DFT-LDA predicts that 2H-SZn has a unit cell volume (4 atoms) of 73.99 Å³ and a volume per atom of 18.50 Å³.
r2SCAN+U predicts that trigonal MnO8P2Sr (space group P-3, no. 147) has a cell volume V (12 atoms) of 141.6 Å³.